Simulation summary

HSE06 with spin–orbit coupling predicts that holes in the valence band of InOCl in #59 has a Seebeck coefficient at 600 K (doping 1e+18 per cm³) of 788 μV/K, a Seebeck coefficient at 600 K (doping 1e+19 per cm³) of 589 μV/K, a Seebeck coefficient at 600 K (doping 1e+20 per cm³) of 391 μV/K and a Seebeck coefficient at 600 K (doping 1e+21 per cm³) of 194 μV/K.
r²SCAN with spin–orbit coupling gives holes in the valence band of Ta$_{2}$NiS$_{5}$ in #63 (remark: The undoped crystal's own electrons and holes change the coefficient by 10 μV/K or more up to 10²⁰ per cm³ at 300 K, up to 10²⁰ at 600 K and up to 10²¹ at 900 K, and the second set's often at heavier doping and lower temperature too. Those values, of which some even have their sign reversed, hang on the gap, and on giving electrons and holes the same relaxation time. r2SCAN usually makes a gap too narrow. HSE06 gives these bands a gap of 0.46 eV) a Seebeck coefficient at 600 K (doping 1e+18 per cm³) of -12 μV/K, a Seebeck coefficient at 600 K (doping 1e+19 per cm³) of -9 μV/K and a Seebeck coefficient at 600 K (doping 1e+20 per cm³) of 17 μV/K.
HSE06 with spin–orbit coupling gives electron transport in CdC$_{2}$O$_{2}$N$_{2}$H$_{6}$I$_{2}$ in #2 a Seebeck coefficient at 600 K (doping 1e+18 per cm³) of -686 μV/K, a Seebeck coefficient at 600 K (doping 1e+19 per cm³) of -488 μV/K, a Seebeck coefficient at 600 K (doping 1e+20 per cm³) of -291 μV/K and a Seebeck coefficient at 600 K (doping 1e+21 per cm³) of -106 μV/K.
HSE06 with spin–orbit coupling gives holes in the valence band of HgCd$_{2}$Se$_{3}$ in #9 a Seebeck coefficient at 600 K (doping 1e+18 per cm³) of 592 μV/K, a Seebeck coefficient at 600 K (doping 1e+19 per cm³) of 396 μV/K, a Seebeck coefficient at 600 K (doping 1e+20 per cm³) of 210 μV/K and a Seebeck coefficient at 600 K (doping 1e+21 per cm³) of 83 μV/K.
HSE06 with spin–orbit coupling predicts that holes in Ba2GeS4 in P21/m has a Seebeck coefficient at 600 K (doping 1e+18 per cm³) of 640 μV/K, a Seebeck coefficient at 600 K (doping 1e+19 per cm³) of 442 μV/K and a Seebeck coefficient at 600 K (doping 1e+20 per cm³) of 248 μV/K.
r²SCAN with spin–orbit coupling gives holes in the valence band of W$_{2}$MoS$_{6}$ in #156 (remark: The undoped crystal's own electrons and holes change the coefficient by 10 μV/K or more up to 10¹⁸ per cm³ at 900 K, and the second set's often at heavier doping and lower temperature too. Those values hang on the gap, and on giving electrons and holes the same relaxation time. r2SCAN usually makes a gap too narrow. HSE06 gives these bands a gap of 1.35 eV) a Seebeck coefficient at 600 K (doping 1e+18 per cm³) of 542 μV/K, a Seebeck coefficient at 600 K (doping 1e+19 per cm³) of 344 μV/K, a Seebeck coefficient at 600 K (doping 1e+20 per cm³) of 157 μV/K and a Seebeck coefficient at 600 K (doping 1e+21 per cm³) of 64 μV/K.
HSE06 with spin–orbit coupling gives holes in the valence band of AuAsSe in #29 a Seebeck coefficient at 600 K (doping 1e+18 per cm³) of 622 μV/K, a Seebeck coefficient at 600 K (doping 1e+19 per cm³) of 436 μV/K, a Seebeck coefficient at 600 K (doping 1e+20 per cm³) of 242 μV/K and a Seebeck coefficient at 600 K (doping 1e+21 per cm³) of 71 μV/K.
r²SCAN with spin–orbit coupling predicts that holes in the valence band of InAlAs$_{2}$ in #160 has a Seebeck coefficient at 600 K (doping 1e+18 per cm³) of 531 μV/K, a Seebeck coefficient at 600 K (doping 1e+19 per cm³) of 340 μV/K, a Seebeck coefficient at 600 K (doping 1e+20 per cm³) of 182 μV/K and a Seebeck coefficient at 600 K (doping 1e+21 per cm³) of 72 μV/K.
HSE06 with spin–orbit coupling predicts that electron transport in Mg$_{6}$Sn$_{2}$Si in #71 has a Seebeck coefficient at 600 K (doping 1e+18 per cm³) of -187 μV/K, a Seebeck coefficient at 600 K (doping 1e+19 per cm³) of -360 μV/K, a Seebeck coefficient at 600 K (doping 1e+20 per cm³) of -228 μV/K and a Seebeck coefficient at 600 K (doping 1e+21 per cm³) of -75 μV/K.
HSE06 with spin–orbit coupling gives holes in the valence band of NaHF$_{2}$ in #166 a Seebeck coefficient at 600 K (doping 1e+18 per cm³) of 879 μV/K, a Seebeck coefficient at 600 K (doping 1e+19 per cm³) of 680 μV/K, a Seebeck coefficient at 600 K (doping 1e+20 per cm³) of 482 μV/K and a Seebeck coefficient at 600 K (doping 1e+21 per cm³) of 286 μV/K.
HSE06 with spin–orbit coupling gives holes in the valence band of BaAg$_{2}$GeSeS$_{3}$ in #1 a Seebeck coefficient at 600 K (doping 1e+18 per cm³) of 480 μV/K, a Seebeck coefficient at 600 K (doping 1e+19 per cm³) of 285 μV/K and a Seebeck coefficient at 600 K (doping 1e+20 per cm³) of 116 μV/K.
r²SCAN with spin–orbit coupling gives electrons in BaTaF7 in P21/m (remark: The electrons are so heavy that they may hop rather than move in bands, which the calculation assumes) a Seebeck coefficient at 600 K (doping 1e+18 per cm³) of -823 μV/K, a Seebeck coefficient at 600 K (doping 1e+19 per cm³) of -625 μV/K, a Seebeck coefficient at 600 K (doping 1e+20 per cm³) of -426 μV/K and a Seebeck coefficient at 600 K (doping 1e+21 per cm³) of -225 μV/K.
r²SCAN with spin–orbit coupling predicts that electrons in DyRh3Si2 in P6/mmm (remark: The undoped crystal's own electrons and holes change the coefficient by 10 μV/K or more up to 10²¹ per cm³ at 300 K, up to 10²¹ at 600 K and up to 10²¹ at 900 K, and the second set's often at heavier doping and lower temperature too. Those values hang on the overlap, and on giving electrons and holes the same relaxation time) has a Seebeck coefficient at 600 K (doping 1e+18 per cm³) of -5 μV/K, a Seebeck coefficient at 600 K (doping 1e+19 per cm³) of -5 μV/K, a Seebeck coefficient at 600 K (doping 1e+20 per cm³) of -5 μV/K and a Seebeck coefficient at 600 K (doping 1e+21 per cm³) of -7 μV/K.
HSE06 with spin–orbit coupling predicts that holes in the valence band of ZrSe$_{2}$ in #166 has a Seebeck coefficient at 600 K (doping 1e+18 per cm³) of 530 μV/K, a Seebeck coefficient at 600 K (doping 1e+19 per cm³) of 342 μV/K, a Seebeck coefficient at 600 K (doping 1e+20 per cm³) of 177 μV/K and a Seebeck coefficient at 600 K (doping 1e+21 per cm³) of 59 μV/K.
r²SCAN with spin–orbit coupling gives holes in Ag2Te4O11 in P-1 (remark: The holes are so heavy that they may hop rather than move in bands, which the calculation assumes) a Seebeck coefficient at 600 K (doping 1e+18 per cm³) of 779 μV/K, a Seebeck coefficient at 600 K (doping 1e+19 per cm³) of 581 μV/K, a Seebeck coefficient at 600 K (doping 1e+20 per cm³) of 382 μV/K and a Seebeck coefficient at 600 K (doping 1e+21 per cm³) of 180 μV/K.
r²SCAN with spin–orbit coupling predicts that holes in Ca5SnS6 in C2/m has a Seebeck coefficient at 600 K (doping 1e+18 per cm³) of 749 μV/K, a Seebeck coefficient at 600 K (doping 1e+19 per cm³) of 551 μV/K, a Seebeck coefficient at 600 K (doping 1e+20 per cm³) of 352 μV/K and a Seebeck coefficient at 600 K (doping 1e+21 per cm³) of 152 μV/K.
HSE06 with spin–orbit coupling gives electrons in AgCd2GaS4 in I-42m a Seebeck coefficient at 600 K (doping 1e+18 per cm³) of -368 μV/K, a Seebeck coefficient at 600 K (doping 1e+19 per cm³) of -182 μV/K and a Seebeck coefficient at 600 K (doping 1e+20 per cm³) of -57 μV/K.
r²SCAN with spin–orbit coupling predicts that electrons in BaCu2GeSeS3 in P1 (remark: The undoped crystal's own electrons and holes change the coefficient by 10 μV/K or more up to 10¹⁸ per cm³ at 900 K, and the second set's often at heavier doping and lower temperature too. Those values hang on the gap, and on giving electrons and holes the same relaxation time. r2SCAN usually makes a gap too narrow. HSE06 gives these bands a gap of 1.60 eV) has a Seebeck coefficient at 600 K (doping 1e+18 per cm³) of -484 μV/K, a Seebeck coefficient at 600 K (doping 1e+19 per cm³) of -289 μV/K and a Seebeck coefficient at 600 K (doping 1e+20 per cm³) of -118 μV/K.
r²SCAN with spin–orbit coupling predicts that electron transport in YGeF$_{7}$ in #4 has a Seebeck coefficient at 600 K (doping 1e+18 per cm³) of -557 μV/K, a Seebeck coefficient at 600 K (doping 1e+19 per cm³) of -360 μV/K, a Seebeck coefficient at 600 K (doping 1e+20 per cm³) of -175 μV/K and a Seebeck coefficient at 600 K (doping 1e+21 per cm³) of -42 μV/K.
HSE06 with spin–orbit coupling predicts that holes in SrZr2F10 in C2/c (remark: The holes are so heavy that they may hop rather than move in bands, which the calculation assumes) has a Seebeck coefficient at 600 K (doping 1e+18 per cm³) of 813 μV/K, a Seebeck coefficient at 600 K (doping 1e+19 per cm³) of 614 μV/K, a Seebeck coefficient at 600 K (doping 1e+20 per cm³) of 416 μV/K and a Seebeck coefficient at 600 K (doping 1e+21 per cm³) of 218 μV/K.
r²SCAN with spin–orbit coupling gives electron transport in CeMg2Si2-type BaPd$_{2}$As$_{2}$ (remark: The undoped crystal's own electrons and holes change the coefficient by 10 μV/K or more up to 10²¹ per cm³ at 300 K, up to 10²¹ at 600 K and up to 10²¹ at 900 K, and the second set's often at heavier doping and lower temperature too. Those values hang on the overlap, and on giving electrons and holes the same relaxation time. r2SCAN can close a real gap) a Seebeck coefficient at 600 K (doping 1e+18 per cm³) of -12 μV/K, a Seebeck coefficient at 600 K (doping 1e+19 per cm³) of -12 μV/K, a Seebeck coefficient at 600 K (doping 1e+20 per cm³) of -12 μV/K and a Seebeck coefficient at 600 K (doping 1e+21 per cm³) of -7 μV/K.
r²SCAN with spin–orbit coupling gives holes in the valence band of Tl$_{2}$CO$_{3}$ in #12 a Seebeck coefficient at 600 K (doping 1e+18 per cm³) of 736 μV/K, a Seebeck coefficient at 600 K (doping 1e+19 per cm³) of 537 μV/K, a Seebeck coefficient at 600 K (doping 1e+20 per cm³) of 340 μV/K and a Seebeck coefficient at 600 K (doping 1e+21 per cm³) of 156 μV/K.
r²SCAN with spin–orbit coupling predicts that holes in the valence band of BaMo$_{2}$O$_{4}$(PO$_{4}$)$_{2}$ in #14 (remark: The holes are so heavy that they may hop rather than move in bands, which the calculation assumes) has a Seebeck coefficient at 600 K (doping 1e+18 per cm³) of 818 μV/K, a Seebeck coefficient at 600 K (doping 1e+19 per cm³) of 619 μV/K, a Seebeck coefficient at 600 K (doping 1e+20 per cm³) of 421 μV/K and a Seebeck coefficient at 600 K (doping 1e+21 per cm³) of 221 μV/K.
HSE06 with spin–orbit coupling gives electrons in ZnIn2Se4 in I-4 a Seebeck coefficient at 600 K (doping 1e+18 per cm³) of -348 μV/K, a Seebeck coefficient at 600 K (doping 1e+19 per cm³) of -166 μV/K and a Seebeck coefficient at 600 K (doping 1e+20 per cm³) of -52 μV/K.